DFT results

Task: estimate the r2SCAN result for Sn2Pb3MgS6 (P3m1, trigonal) (on the lattice of MgPb3Sn2Se6).
Answer: minimum optical phonon frequency ω_min at the Γ point (imaginary modes negative) -32.88 1/cm

Q: What does rVV10 give for ordered Mg0.5Cd0.25Zn0.25O (Pmmm, orthorhombic)?
A: The minimum optical phonon frequency ω_min at the Γ point (imaginary modes negative) is 110.4 1/cm.

Q: What does r2SCAN give for Zn4BeTe5 (I-4m2, tetragonal)?
A: The minimum optical phonon frequency ω_min at the Γ point (imaginary modes negative) is 45.40 1/cm, the average κL at 300 K is 13.25 W/(m K), the κ_lat ⊥ c at 300 K is 14.88 W/(m K) and the average lattice thermal conductivity of the isotopically pure crystal at 300 K is 13.79 W/(m K).

Task: estimate the GFN1-xTB (tight binding) result for In4NP2As (Pmm2, orthorhombic).
Answer: minimum optical phonon frequency ω_min at the Γ point (imaginary modes negative) 21.43 1/cm